Calculated properties

## Li3RuO4 in P2/c
r2SCAN results
net moment: 0.0 μB/atom

## CrZrSe₄ (chromium zirconium selenide) in P2/m, No. 10
r2SCAN+rVV10 results
calculated layer band gap: 0.00 eV

## Co2Ni3 in R-3m
r2SCAN results
elastic constant (C11): 416 GPa
elastic constant (C12): 155 GPa
elastic constant (C13): 111 GPa
elastic constant (C33): 420 GPa
elastic constant (C44): 78.6 GPa
elastic constant (C14): -40.5 GPa

## Yb₄OF₆ in P4₂/nmc, No. 137
r2SCAN results
calculated band gap: 0.0 eV

## Ca₃La₄O₉ (calcium lanthanum oxide) in R3, No. 146, holes
r2SCAN with spin–orbit coupling results
Seebeck coefficient at 900 K (doping 1e+18 per cm³): 804 μV/K
Seebeck coefficient at 900 K (doping 1e+19 per cm³): 606 μV/K
Seebeck coefficient at 900 K (doping 1e+20 per cm³): 408 μV/K
Seebeck coefficient at 900 K (doping 1e+21 per cm³): 210 μV/K

## Rh₂RuO₆ (rhodium ruthenium oxide) in P4₂/mnm, No. 136
r2SCAN results
field gradient Vzz (Rh): -4.30 ×10²¹ V/m²
field gradient's asymmetry (Rh): 0.39
field gradient Vzz (Ru): 15.6 ×10²¹ V/m²
field gradient's asymmetry (Ru): 0.97
quadrupole coupling size (Ru): 174 MHz
highest NQR line (Ru): 46.1 MHz

## barium titanate in Amm2, No. 38, Ti self-interstitial (Tiᵢ)
HSE06 results
remark: By its imaginary polar vibration the perfect crystal would distort at 0 K, and these numbers are for the undistorted form
transition level above valence band (+4/+3): 2.21 eV
transition level below conduction band (+4/+3): 1.71 eV
transition level above valence band (+3/+2): 3.82 eV
transition level below conduction band (+3/+2): 0.09 eV

## HfPdNiAl intermetallic in P6̄m2, No. 187
r2SCAN results
density of states within about 0.2 eV of the Fermi level: 0.557 states/eV per atom
energy relative to the P-3m1 structure: 13.39 meV/atom

## Ti₅NbGa₃ intermetallic in P6₃/mcm, No. 193
r2SCAN results
mean Bader charge (Ti): 0.90 e
mean Bader charge (Nb): 0.14 e
mean Bader charge (Ga): -1.54 e

## CrB-type YGe, T/K = 600
r2SCAN results
median speed (heat carriers along the worst direction): 2.1 km/s
median lifetime (heat carriers along the worst direction): 5.5 ps

## CCl3F3Ge in C2/m
HSE06+D3 results
calculated band gap: 6.4 eV

## ScHfAg4 in P4/mmm, (101) surface, 13.0 Å film
r2SCAN results
surface energy: 1.8 J/m2